rutile GeO2 (space group P42/mnm) by PBEsol, at 300 K with vibrations, on the crystal relaxed again in that → unit cell volume 57.12 Å³, number of formula units Z 2
I1 In1 O6 Ra1 (space group No. 149) by GAM → unit cell volume (9 atoms) 156.0 Å³
NiMn(HF2)2F2 (space group P21/c) by r²SCAN+U → unit cell volume 229.6 Å³, number of formula units Z 2
Hf2 S6 Sn1 (space group No. 12) by PET-OMAD-S+D3(BJ) (machine-learned potential) → unit cell volume (Z = 2) 372.3 Å³, volume per atom 20.68 Å³
Al1 Mg1 Na1 S4 Zn1 (space group No. 112) by r²SCAN → unit cell volume 349.9 Å³, number of formula units Z 2, volume per atom 21.87 Å³
As1 S1 Zn1 (space group No. 62) by PBEsol → unit cell volume (12 atoms) 262.7 Å³
Al1 B1 Be1 (space group No. 216) by r²SCAN+rVV10 → unit cell volume (Z = 4) 121.1 Å³, volume per atom 10.09 Å³
Pd3 Sn1 (space group No. 59) by MACE-MPA-0 (machine-learned potential) → unit cell volume 131.7 Å³, number of atoms in the cell 8, volume per atom 16.47 Å³